At the HSE06 level, TiPdAu (I4mm) (-1.5% biaxial strain in the (110) plane, other dimensions held) shows a density of electronic states g(E) within roughly 0.2 eV on either side of the Fermi level of 0.328 states/eV per atom, an average Fermi velocity of 5.342 10⁵ m/s, an elastic strain energy of 10.27 meV atom⁻¹ and an average in-plane stress (tensile positive) of -7.266 GPa.

At the r2SCAN+rVV10 level, the (11-20) surface of Sn4GeTe4Se (R3m) shows a surface energy of 0.41 J/m2.

At the r2SCAN+U level, MnGeO4 (I41md) shows a Θ_CW of -67 K.

According to r2SCAN, Y3Zr3AuBi2 (P-62m, hexagonal) has a volume of 26.2 A^3/atom.

At the r2SCAN+U+rVV10 level, the (110) surface of Fe(BF4)2 (C2/m) (ending in F over F and B) shows an atom-projected moment m of the Fe atoms closest to the surface of 3.49 Bohr magnetons.

According to r2SCAN, BPSe4 (I-4, tetragonal) (remark: signs depend on the cell's orientation) has a d14 coefficient for second-harmonic generation of 44.2 pm/V and a d31 coefficient for second-harmonic generation of 21.5 pm/V.

According to r2SCAN, Hf3IrAl3Ge2 (P-62m, hexagonal) has a plasma frequency of 3.31 eV, an rms electron group velocity at E_F of 3.59 ×10⁵ m/s, a product of resistivity and mean free path of 19.0 ×10⁻¹⁶ Ω m², a minimum plasma energy ħω_p of 2.35 eV, a largest intraband plasma frequency of 3.69 eV and a ρλ along the most favorable axis of 16.2 ×10⁻¹⁶ Ω m².

At the r2SCAN+rVV10 level, Zn3AsAt3 (Pm, monoclinic) shows a m_h* (∥ b) of 0.63 m₀, a c-axis hole effective mass of 1.2 m₀ and a hole effective mass along the a axis of 1.7 m₀.

According to r2SCAN, AgAuZnAl (F-43m, cubic) has a plasma frequency of 8.42 eV, an rms electron group velocity at E_F of 15.4 ×10⁵ m/s and a product of resistivity and mean free path of 10.7 ×10⁻¹⁶ Ω m².

At the r2SCAN+U level, Mn3Fe3Te2O16 (P1) shows an effective density of states in the valence band at 300 K of 4.4e+20 per cm³, a separation of the two highest valence bands in the VBM spin channel of 0.14 eV and a magnitude of the VBM offset between spin channels of 0.50 eV.

According to r2SCAN, Sc3TiO2N2 (P4/mmm, tetragonal) has a crystallographic density D_x of 4.69 g cm⁻³, an E_coh of 6.62 eV per atom and a Fermi-level density of states of 0.303 per eV per atom.

According to r2SCAN with HSE06 band edges, H(i) in LaZn3As3 (Pnma, orthorhombic) (in the growth that favours it most) has a formation energy (E_F = E_g/2) of 1.47 eV.

At the an optimally tuned hybrid (PBE-based, with a spin-orbit correction) level, YBO3 (Pnma) shows a calculated energy difference ΔE_g between the smallest direct and fundamental band gaps using the optimally tuned (OT) hybrid of 0.00 eV.

According to PBEsol+DMFT at 600 K with U = 6.8 eV and a fixed double counting, Mn2ZnN (Cmcm, orthorhombic) (u: 6.8, double counting: fixed, bands: pbesol, kelvin: 600) has a magnetic-ion share of the DMFT DOS at the gap edge where that share is smaller (0 if gapless or if a wide band sets the gap) of 0.00 %.

At the r2SCAN level, dipotassium diselenide (KSe) (P-6m2, hexagonal) (remark: without LO-TO splitting) shows a top zone-centre optical mode of 245 cm-1.

At the MACE-MPA-0 (machine-learned potential) level, Cr2CoAl3 (P4/mmm, tetragonal) (remark: not the ground state) shows a VRH shear modulus G of 66.10 GPa, a VRH Young's modulus of 167.6 GPa, an elastic stiffness coefficient c11 of 169.6 GPa, an elastic stiffness coefficient c12 of 75.63 GPa, an elastic stiffness coefficient c13 of 110.5 GPa and an elastic stiffness coefficient c33 of 155.8 GPa.

According to r2SCAN, Mg2GaAl (C2/m, monoclinic) has a real part ε_1 of the complex permittivity for 633 nm light of -24 and an imaginary part of the dielectric constant at a wavelength of 633 nm of 33.

According to r2SCAN with HSE06 band edges, H(i) in Ca3Ga2P4 (C2/c, monoclinic) (in the growth that favours it most) has an E_form at the VBM (q = +1) of 0.82 eV and an E_form at the VBM (q = -1) of 1.77 eV.

At the r2SCAN+rVV10 level, YAu4P2F (C2/m) shows a crystallographic density D_x of 10.06 g cm⁻³, an E_coh of 4.37 eV per atom and a Fermi-level density of states of 0.042 per eV per atom.

According to r2SCAN, Ga8Al (I4/mmm, tetragonal) has an energy width ΔE of the hyperbolic window of 0.00 eV and an average imaginary part of the interband relative permittivity (800–2500 nm) of 38.

At the r2SCAN+rVV10 with HSE06 band edges level, Pd (100) on top of SnSe2 (0001) (remark: this method failed a lab check: a barrier's change between two metals on one substrate) shows an electron barrier height of 0.16 eV and a hole barrier height of 1.10 eV.

At the PBEsol level, Li3Sn (Fm-3m, cubic) (at 3 GPa) shows a lowest q = 0 optical phonon frequency ν_opt (minus sign if imaginary) of 242.5 cm-1.

At the r2SCAN level, the (001) surface of BaCu2Ge2O7 (Pnma) (ending in 2 O over 2 Cu, from the bulk band edges) shows a surface ionisation energy of 6.04 eV.

At the r2SCAN level, MgIn5Ga2 (I4/mmm) (remark: elastically unstable) shows an elastic modulus c11 of 26.4 GPa, an elastic modulus c12 of 61.4 GPa, an elastic modulus c13 of 38.8 GPa, an elastic modulus c33 of 62.8 GPa, an elastic modulus c44 of 0.3 GPa and an elastic modulus c66 of 17.8 GPa.